Within DFT-r2SCAN, Fe5AlSi4 (P4/mmm) is found to have a cell volume V (Z = 1) of 103.6 Å³ and a volume per atom of 10.36 Å³. Within DFT-HSE06, Sr2CaRuO6 (I4/m, no. 87) is found to have a unit cell volume (20 atoms) of 269.5 Å³. SiO2 (P6_222, no. 180) was studied in DFT-HSE06, where its cell volume (9 atoms) equals 123.1 Å³. Within DFT (LDA), MoAs2 (I4/mmm, no. 139) is found to have a volume of the conventional unit cell (Z = 2) of 93.14 Å³. MnNi4Zn3O8 (C2/m, no. 12) was studied in PBE+U, where its unit cell volume equals 317.8 Å³ and its number of atoms in the cell equals 32. K2NiF4-type Ba2PbO4 was studied in DFT-PBE, where its cell volume equals 258.9 Å³, its number of atoms in the cell equals 14 and its volume per atom equals 18.50 Å³. Within DFT-PBEsol, HfZr2PtAu2Al3 (Amm2, no. 38) is found to have a unit-cell volume (Z = 2) of 321.3 Å³. Within DFT (LDA), ZnSn7O8 (I4mm, no. 107) is found to have a unit cell volume (32 atoms) of 532.8 Å³ and a volume per atom of 16.65 Å³. Ti5Se4 (I4/m, no. 87) was studied in DFT-PBEsol, where its cell volume equals 315.3 Å³ and its number of formula units Z equals 2. SnSi7C4Ge4 (P3m1, no. 156) was studied in SevenNet-0 (machine-learned potential), where its volume of the conventional unit cell equals 244.7 Å³ and its number of formula units Z equals 1. MgYAuGa (F-43m, no. 216) was studied in DFT-PBEsol, where its conventional cell volume equals 317.5 Å³ and its number of formula units Z equals 4. Within vdW-DF, YRu2P2 (I4/mmm, no. 139) is found to have a cell volume of 164.9 Å³, a number of formula units Z of 2 and a volume per atom of 16.49 Å³. C18H8N4O2 (C2/m, no. 12) was studied in r²SCAN+rVV10, where its cell volume V equals 606.1 Å³ and its number of formula units Z equals 2. Within r²SCAN+rVV10, Ti3PtN (P4/mbm, no. 127) is found to have a unit-cell volume of 134.9 Å³, a number of atoms in the cell of 10 and a volume per atom of 13.49 Å³. Within DFT-PBE, Cu2InGaO4 (P2/m, no. 10) is found to have a cell volume of 103.8 Å³ and a number of formula units Z of 1. Sc2GeSe (P3m1) was studied in MACE-MPA-0 (machine-learned potential), where its unit cell volume equals 168.3 Å³, its number of atoms in the cell equals 8 and its volume per atom equals 21.03 Å³.